We ran r²SCAN on La2Ru2Si [C2/c] and found that its density of states at the Fermi energy is 0.60 per eV per atom.
We ran r²SCAN on Au4Zn4Sn [I4/m] and found that its density of states at the Fermi energy is 0.30 per eV per atom.
When tetragonal Al1 Ge1 Mg2 Rh4 [P4/mmm] is calculated with r²SCAN, the density of states at the Fermi energy is 0.19 per eV per atom.
We ran r²SCAN on hexagonal Cr1 Ge1 Hf1 [P-62m] and found that its density of states at the Fermi energy is 0.45 per eV per atom.